We ran GGA-PBEsol on LaN (I-43m) and found that its unit-cell volume is 442.6 Å³ and its number of formula units Z is 8.